Calculated properties

Calculations on SnHgCu2TeS3 [Cm, no. 8] with r2SCAN + SOC (remark: The undoped crystal's own electrons and holes change the coefficient by 10 μV/K or more up to 10¹⁹ per cm³ at 300 K, up to 10²⁰ at 600 K and up to 10²⁰ at 900 K, and the second set's often at heavier doping and lower temperature too. Those values, of which some even have their sign reversed, hang on the gap, and on giving electrons and holes the same relaxation time. r2SCAN usually makes a gap too narrow. HSE06 gives these bands a gap of 0.51 eV) yield a undoped conductivity over relaxation time (300 K) of 0.67 ×10¹⁸ per Ω m s, a undoped conductivity over relaxation time (600 K) of 2.1 ×10¹⁸ per Ω m s and a undoped conductivity over relaxation time (900 K) of 4.6 ×10¹⁸ per Ω m s.
Calculations on CdRb2F4 [I4/mmm, no. 139] with SevenNet-0 (machine-learned potential) yield an energy of formation of -2.5 eV/atom.
With r2SCAN+rVV10, we obtain for amorphous silicon-carbon-nitrogen-hydrogen (49 at.% Si, 14 at.% C, 20 at.% N and 17 at.% H, mass density 2.000 g cm⁻³) (remark: a learned potential made the glass) a Young's modulus of 95.519 GPa, a mean bond length of 1.944 Å, a formation energy of -0.204 eV/atom and a pressure of -3.736 GPa.
Calculations on Fe2CrCSn [P4/mmm, no. 123] (uniaxial strain ε = -3% along [001]) with r2SCAN yield a volume of 12 Å³/atom.
With r2SCAN+rVV10, we obtain for Sn4PSe3 [P2/c, no. 13] an electrons per atom (filled shells, Sn 5s) of 1.8, a band centre from the Fermi level (filled shells, Sn 5s) of -6.13 eV, an electrons per atom (filled shells, Sn 5p) of 1.9, an electrons per atom (filled shells, P 3p) of 3.7, a band centre from the Fermi level (filled shells, P 3p) of -3.30 eV and an electrons per atom (filled shells, Se 4p) of 4.5.
Calculations on Cu2EuNaF8 [I422, no. 97] with r2SCAN+U yield a site moments (Eu) of 5.92 μB, a site moments (Cu) of 0.79 μB and a site moments (F) of 0.04 μB.
With r2SCAN+rVV10, we obtain for PtSe2 [Pbca] (remark: has imaginary modes; without LO-TO splitting) a top optical phonon of 267 cm-1.
With r2SCAN, we obtain for La2MgPd2 [P4/mbm] an elastic constant (C11) of 80.6 GPa, an elastic constant (C12) of 52.1 GPa, an elastic constant (C13) of 57.6 GPa, an elastic constant (C33) of 99.4 GPa, an elastic constant (C44) of 29.6 GPa and an elastic constant (C66) of 28.8 GPa.